Computed values

Calculations on In24TaAs7O56 (C2) with r²SCAN yield a net moment per formula unit of 0.00 μB. Calculations on NpBa$_2$O$_4$ (I4/mmm, no. 139) with r²SCAN yield a magnetic moment per formula unit of 3.00 μB. Calculations on NpCe$_2$Na$_3$S$_6$ (C2/m, no. 12) with r²SCAN yield a total magnetic moment per formula unit of 6.0 μB. With r²SCAN+rVV10, we obtain for KSnP (R-3m) a net moment per formula unit of 0.00 μB. With GGA-PBEsol, we obtain for Fe$_2$CaAs$_2$ (P$\bar{3}$m1, no. 164) (remark: not the ground state) a magnetic moment of 3.02 μB per formula unit. With r²SCAN, we obtain for ScFe6Ge4 (R-3m) (remark: not the ground state) a net moment of 15.74 μB/formula unit. Calculations on NbV3O8 (Cmmm) with GGA-PBE yield a net magnetic moment per formula unit of 3.99 μB. Calculations on Mn$_4$KAsS$_3$ (Amm2, no. 38) with r²SCAN yield a total magnetic moment of 0.00 μB per formula unit. With GGA-PBEsol, we obtain for RhFe$_3$Hf$_4$ (P4/mmm, no. 123) (remark: another spin order may be lower) a magnetic moment of 0.78 μB/formula unit. With r²SCAN, we obtain for NaCo2As2 (I4/mmm) a total spin moment per formula unit of 0.00 μB. With r²SCAN+rVV10, we obtain for HgPm$_4$S$_2$ (R$\bar{3}$m, no. 166) (remark: 4f moments left out; the magnetic order is undecided) a magnetic moment per formula unit of 0.54 μB. With r²SCAN, we obtain for TlMoO$_6$I (Pna2$_1$, no. 33) a magnetic moment of 0.00 μB/formula unit. With r²SCAN+rVV10, we obtain for monoclinic NaN$_3$ a net magnetic moment of 0.00 μB per formula unit. With r²SCAN, we obtain for NiCo$_3$Cr$_{12}$Nb$_4$Ta$_4$ (C2/m, no. 12) (remark: another spin order may be lower) a net magnetic moment per formula unit of 11.45 μB. With r²SCAN, we obtain for SrRb$_2$S$_4$ (I$\bar{4}$2d, no. 122) a total spin moment per formula unit of 0.00 μB. Calculations on Mo$_4$Lu$_2$O$_{15}$ (P2$_1$/c, no. 14) with r²SCAN yield a net moment of 0.00 μB per formula unit.